Simulation summary

| formula | symmetry | theory | result |
|---|---|---|---|
| Ag₂TaF₈ | C2/m | r2SCAN+rVV10 | single-crystal elastic constant C11 89.7 GPa; single-crystal elastic constant C12 20.1 GPa; single-crystal elastic constant C13 50.6 GPa; single-crystal elastic constant C22 75.9 GPa; single-crystal elastic constant C23 11.9 GPa; single-crystal elastic constant C33 114 GPa |
| Hf2TiAs3 | P-3m1 | r²SCAN | single-crystal elastic constant C11 206 GPa; single-crystal elastic constant C12 57.7 GPa; single-crystal elastic constant C13 84.7 GPa; single-crystal elastic constant C33 178 GPa; single-crystal elastic constant C44 100 GPa; single-crystal elastic constant C14 39.5 GPa |
| C₆H₈O₄Zn | P2/c | r2SCAN+rVV10 | single-crystal elastic constant C11 43.2 GPa; single-crystal elastic constant C12 19.0 GPa; single-crystal elastic constant C13 21.0 GPa; single-crystal elastic constant C22 38.9 GPa; single-crystal elastic constant C23 8.5 GPa; single-crystal elastic constant C33 33.7 GPa |
| AgRhTe₄ | P2/m | r2SCAN+rVV10 | single-crystal elastic constant C11 66.5 GPa; single-crystal elastic constant C12 32.4 GPa; single-crystal elastic constant C13 17.6 GPa; single-crystal elastic constant C22 119 GPa; single-crystal elastic constant C23 24.8 GPa; single-crystal elastic constant C33 68.6 GPa |
| LiZnPO4 | Pna21 | r²SCAN | single-crystal elastic constant C11 99.6 GPa; single-crystal elastic constant C12 34.2 GPa; single-crystal elastic constant C13 45.8 GPa; single-crystal elastic constant C22 103 GPa; single-crystal elastic constant C23 37.3 GPa; single-crystal elastic constant C33 90.0 GPa |
| Sr₂InTiS₅ | Cmc2₁ | r²SCAN | single-crystal elastic constant C11 111 GPa; single-crystal elastic constant C12 26.8 GPa; single-crystal elastic constant C13 31.3 GPa; single-crystal elastic constant C22 72.4 GPa; single-crystal elastic constant C23 35.4 GPa; single-crystal elastic constant C33 75.6 GPa |
| MnGe | P6₃/mmc | r²SCAN | single-crystal elastic constant C11 115 GPa; single-crystal elastic constant C12 77.6 GPa; single-crystal elastic constant C13 77.9 GPa; single-crystal elastic constant C33 149 GPa; single-crystal elastic constant C44 98.4 GPa |
| MgCr₃O₉ | Cc | r2SCAN+U | single-crystal elastic constant C11 47.1 GPa; single-crystal elastic constant C12 14.7 GPa; single-crystal elastic constant C13 5.5 GPa; single-crystal elastic constant C22 58.4 GPa; single-crystal elastic constant C23 15.7 GPa; single-crystal elastic constant C33 41.8 GPa |
| CrFeIr₆ | P4/mmm | r²SCAN | single-crystal elastic constant C11 481 GPa; single-crystal elastic constant C12 220 GPa; single-crystal elastic constant C13 218 GPa; single-crystal elastic constant C33 482 GPa; single-crystal elastic constant C44 230 GPa; single-crystal elastic constant C66 243 GPa |
| C₁₂H₁₂BF₂N₃O | P1̄ | r2SCAN+rVV10 | single-crystal elastic constant C44 3.9 GPa; single-crystal elastic constant C55 6.6 GPa; single-crystal elastic constant C66 5.2 GPa; single-crystal elastic constant C14 -0.4 GPa; single-crystal elastic constant C15 5.4 GPa; single-crystal elastic constant C16 -0.2 GPa |
| Sc₅TiAu₄ | P4/mmm | r²SCAN | single-crystal elastic constant C11 137 GPa; single-crystal elastic constant C12 76.5 GPa; single-crystal elastic constant C13 93.5 GPa; single-crystal elastic constant C33 112 GPa; single-crystal elastic constant C44 53.3 GPa; single-crystal elastic constant C66 51.1 GPa |
| TbPdIn | P-62m | r²SCAN | single-crystal elastic constant C11 132 GPa; single-crystal elastic constant C12 81.4 GPa; single-crystal elastic constant C13 83.2 GPa; single-crystal elastic constant C33 106 GPa; single-crystal elastic constant C44 44.4 GPa |